Ti2MoN3 (P-3m1) by PBEsol → volume of the conventional unit cell 56.82 Å³, number of formula units Z 1
rhombohedral MgGaF$_3$ (R3m) by r2SCAN → unit cell volume (hexagonal axes, Z = 3) 192.2 Å³
cubic Al$_4$AsN$_3$ (Pm$\bar{3}$m) by r2SCAN → unit cell volume (Z = 1) 87.14 Å³
Ir2NiSi6 (P-3m1) by PET-OMat-S (machine-learned potential) → unit cell volume (Z = 1) 134.1 Å³
CsCuO2 (Cmcm) by r2SCAN → cell volume V 350.8 Å³, number of atoms in the cell 16
triclinic Mo$_2$N$_2$ICl$_5$ (P$\bar{1}$) by r²SCAN+D4 → cell volume 525.8 Å³, number of formula units Z 2, volume per atom 26.29 Å³
trigonal ordered Ge$_{0.5}$Si$_{0.5}$ (P$\bar{3}$m1) by r2SCAN → cell volume (4 atoms) 85.52 Å³
cubic AuCu (Pm$\bar{3}$m) by r2SCAN → unit cell volume (2 atoms) 29.00 Å³
Nb2RuCo3 (P63/mmc) by r2SCAN → unit cell volume (12 atoms) 162.1 Å³, volume per atom 13.51 Å³
YGaMoO6 (P21) by r2SCAN → unit-cell volume (Z = 2) 214.7 Å³
rhombohedral Li$_2$ClBr (R$\bar{3}$m) by r²SCAN+rVV10 → unit-cell volume (hexagonal axes) 218.8 Å³, number of formula units Z 3, volume per atom 18.23 Å³
LaCu6 (P21/c) by r2SCAN → unit cell volume (Z = 4) 417.2 Å³, volume per atom 14.90 Å³
rhombohedral Co$_3$Ge$_2$ (R$\bar{3}$m) by HSE06 (remark: doubtful: it relaxed to a cell whose proportions differ from the given one's by over 8%) → unit cell volume (hexagonal axes, Z = 6) 428.7 Å³
monoclinic sodium carbonate (Na$_2$CO$_3$) (C2/m) by PBE+D3 → unit-cell volume (Z = 4) 277.7 Å³
TaRhP (Pnma) by PBEsol → unit cell volume (Z = 4) 166.5 Å³, volume per atom 13.87 Å³
Tm5Ni2In4 (Pbam) by r2SCAN → volume of the unit cell 488.2 Å³, number of formula units Z 2
BaB2ZrS3O3 (P1) by HSE06 → cell volume V 179.1 Å³, number of atoms in the cell 10
monoclinic CaLaGeSn (C2) by r²SCAN+D3(BJ) → volume of the unit cell (Z = 2) 225.1 Å³
trigonal MgPbSnSe$_3$ (P3m1) by PBEsol → unit cell volume (Z = 1) 150.9 Å³
cubic Be$_2$MnCo (Fm$\bar{3}$m) by PBEsol → cell volume 144.5 Å³, number of atoms in the cell 16
trigonal tellurium (Te) (P3$_2$21) by r²SCAN+D3(BJ) → volume of the conventional unit cell 337.0 Å³, number of atoms in the cell 9, volume per atom 37.44 Å³
trigonal TlInTeO$_6$ (P321) by r2SCAN → unit cell volume 347.5 Å³, number of formula units Z 3
tetragonal TaRuCoAl (P4mm) by LDA → conventional cell volume 53.53 Å³, number of formula units Z 1
hexagonal YSH (P$\bar{6}$m2) by PBEsol → unit cell volume 43.69 Å³, number of atoms in the cell 3
CuPt-ordered InAlP2 (R3m) by PBEsol → cell volume V (hexagonal axes) 273.7 Å³, number of formula units Z 3
Cs4Ti2S5 (Cm) by PET-OMat-S (machine-learned potential) → unit cell volume (Z = 2) 941.8 Å³, volume per atom 42.81 Å³
orthorhombic BaSbO$_2$Cl (Cmcm) by optB86b-vdW → volume of the unit cell 414.2 Å³, number of atoms in the cell 20
orthorhombic Mg$_5$In$_2$ (Ibam) by r2SCAN → volume of the unit cell 640.4 Å³, number of atoms in the cell 28
tetragonal BaPdGa (P4/nmm) by vdW-DF-C09 → cell volume V (Z = 2) 159.5 Å³
monoclinic tungsten(VI) oxide (WO$_3$) (P2$_1$/c) by PBEsol → volume of the conventional unit cell (Z = 4) 218.3 Å³
orthorhombic HgInSnO$_4$ (Pmc2$_1$) by MACE-MPA-0 (machine-learned potential) → unit cell volume (14 atoms) 203.9 Å³
LiNbMoO6 (R3) by r2SCAN → volume of the conventional unit cell (hexagonal axes, 27 atoms) 318.1 Å³, volume per atom 11.78 Å³